- GaAgP2S6 (C2), two-dimensional structure, thickness of 2 layers: rVV10 electron effective mass 0.32 mₑ
- LiTaS3 (Pnma), +3% biaxial strain in the (010) plane: GGA-PBEsol electron effective mass 0.60 mₑ